Computed values

The (100) facet of bismuth vanadate (BiVO4) (C2, No. 5) (slab thickness = 12.6 Å) was studied in GGA-PBEsol, where its surface ionization energy equals 8.0 eV. The (101) facet of yttrium pyrogermanate (Y2Ge2O7) (P21/m, No. 11) was studied in r²SCAN, where its surface ionization energy equals 7.1 eV.